Simulation summary

Ga$_3$B$_2$Sb$_5$ [Imm2] / r2SCAN+rVV10 (remark: doubtful: it includes the strain energy of another functional's geometry) / ΔE$_f$: 0.10 eV atom⁻¹
LaScSe$_3$ [Pnma] / r2SCAN+rVV10 (remark: without LO-TO splitting) / maximum zone-center phonon frequency (no LO-TO splitting): 312 1/cm
Ca$_2$Sn$_3$O$_8$ [P6$_3$mc] / hybrid DFT (HSE06) / κ$_L$ along the highest-κ$_L$ direction (BTE, HSE06, 300 K): 8.77 W/(m·K)
RbGeIO$_6$ [P312] / hybrid DFT (HSE06) / calculated bandgap: 4.75 eV
TiFe22B6 [Fm-3m] / DFT (r2SCAN) / N_3d(E$_F$) of Ti in states/(eV·Ti atom): 0.22 / N_3d(E$_F$) of Fe in states/(eV·Fe atom): 0.54 / N_2p(E$_F$) of B in states/(eV·B atom): 0.15
NbNiRu [Amm2] / DFT (r2SCAN) / reflectivity for light of wavelength 450 nm: 63 % / reflectivity for light of wavelength 550 nm: 63 % / reflectivity for light of wavelength 633 nm: 65 % / reflectivity for light of wavelength 650 nm: 65 %
In$_2$Ga$_4$NP$_4$As [P1] / r2SCAN+rVV10 / calculated bandgap: 0.63 eV
Ca$_3$GaAlSn$_2$ [Imm2] / DFT (r2SCAN) / DOS at the Fermi level (SOC included): 0.26 per eV per atom